Computed values

* monoclinic iron oxide (Fe₃O₄) (space group C2/m, No. 12): r2SCAN+U stabilization energy of the most stable spin configuration found, collinear or not, relative to the trial's own configuration 14.3 meV per magnetic atom, energy gain of noncollinear order at fixed geometry 14.9 meV per magnetic atom, angle between the nearest non-collinear spins 7 deg, energy lowering from the most stable collinear to a non-collinear spin structure 14.3 meV per magnetic atom, stabilisation energy of non-coplanar magnetic order with respect to the lowest-energy planar or collinear order 0.0 meV per magnetic atom, energy gain of the most stable spin configuration, collinear or otherwise, over ferromagnetic alignment 189 meV per magnetic atom
* Fe3MoO6 (space group P-1): r2SCAN+U stabilization energy of the most stable spin configuration found, collinear or not, relative to the trial's own configuration 0.0 meV per magnetic atom, energy gain of noncollinear order at fixed geometry 0.0 meV per magnetic atom, energy lowering from the most stable collinear to a non-collinear spin structure 0.0 meV per magnetic atom, stabilisation energy of non-coplanar magnetic order with respect to the lowest-energy planar or collinear order 0.0 meV per magnetic atom, energy gain of the most stable spin configuration, collinear or otherwise, over ferromagnetic alignment 252 meV per magnetic atom, magnetisation with non-collinear order allowed 0.22 T
* Li8Mn3Sn4O15 (space group Cm): r2SCAN+U stabilization energy of the most stable spin configuration found, collinear or not, relative to the trial's own configuration 24.7 meV per magnetic atom, energy gain of noncollinear order at fixed geometry 25.3 meV per magnetic atom, angle between the nearest non-collinear spins 120 deg, energy lowering from the most stable collinear to a non-collinear spin structure 18.3 meV per magnetic atom, stabilisation energy of non-coplanar magnetic order with respect to the lowest-energy planar or collinear order 0.0 meV per magnetic atom, energy gain of the most stable spin configuration, collinear or otherwise, over ferromagnetic alignment 228 meV per magnetic atom